Rb3KNa2Li2Te4 [Fmm2] / SCAN / computed minimum vertical band gap 2.679 eV
Mg2CdZnS4 [Cm], at 6 GPa / DFT (LDA) / computed minimum vertical band gap 2.137 eV
WSTe [P-3m1], +2.4% biaxial strain in the (0001) plane, other dimensions held / GAM / computed minimum vertical band gap 1.271 eV
ordered SrS0.25Se0.75 [P4/mmm, no. 123] / HSE03 / computed minimum vertical band gap 2.935 eV